DFT results

With DFT (PBEsol), we obtain for the Sr3Au4Al4 (110) surface (space group I-43m) (remark: perhaps lowered by a distortion) a surface energy of 0.95 J/m².
Calculations on NaCrSi2O6 (space group C2/c) with HSE06 hybrid DFT yield a net moment of 0.30 μB per atom.
With r2SCAN meta-GGA, we obtain for La6O8(O2) (space group C2/m) a volume of 16.3 Å³ per atom.
Calculations on K3Tl2O4 (space group C2/c) with r2SCAN meta-GGA yield a plasma frequency of 1.98 eV, a rms Fermi velocity of 4.06 ×10⁵ m/s, a resistivity times mean free path of 51.6 ×10⁻¹⁶ Ω m², a lowest plasma frequency of 0.77 eV, a highest plasma frequency of 2.40 eV and a resistivity times mean free path along best axis of 35.1 ×10⁻¹⁶ Ω m².
Calculations on NbS3Cl (space group P2/m) (without spin polarization) with r2SCAN+rVV10 yield a density of 3.27 g/cm³ and a cohesive energy of 4.44 eV/atom.
With r2SCAN meta-GGA, we obtain for CaCuScTe2Se (space group Cmcm) a static permittivity of 22.6.
Calculations on beta-ZrSi (space group Cmcm) with r2SCAN meta-GGA yield a resistivity rise at 300 K of 0.40 % per K, a resistivity at 77 K of 1.3 μΩ cm, a resistivity of 8nm wire along best of three axes at 300 K of 32 μΩ cm, a current weighted mean free path at 300 K of 19 nm, a Drude lifetime at 300 K of 27 fs and an electronic thermal conductivity by Wiedemann Franz at 300 K of 55 W/(m K).
With r2SCAN+U and HSE06, we obtain for Sr3CaNi2W2O12 (space group P1) (remark: signs depend on the cell's orientation) a piezoelectric stress coefficient (e11) of -0.16 C/m², a piezoelectric stress coefficient (e12) of -0.09 C/m², a piezoelectric stress coefficient (e13) of 0.21 C/m², a piezoelectric stress coefficient (e14) of 0.03 C/m², a piezoelectric stress coefficient (e15) of 0.09 C/m² and a piezoelectric stress coefficient (e16) of -0.09 C/m².
Calculations on CoIr3 (space group Imm2) with r2SCAN meta-GGA yield a site moments (Co) of 2.23 μB.
Calculations on Ba6Au5 (space group Immm) with r2SCAN meta-GGA yield an absorption of a small sphere in water (400 to 700 nm) of 38 μm²/μm³ and an absorption of a small sphere in water (700 to 1350 nm) of 11 μm²/μm³.
With r2SCAN+rVV10 with HSE06 band edges, we obtain for F-43m CdTe(110) on Fm-3m BaO(100) a valence offset (film less substrate) of 0.639 eV and a conduction offset (film less substrate) of -1.30 eV.
With r2SCAN meta-GGA, we obtain for ScZr11 (space group P6/mmm) an interband ε2 (3 eV) of 16 and an interband ε2 (5 eV) of 8.7.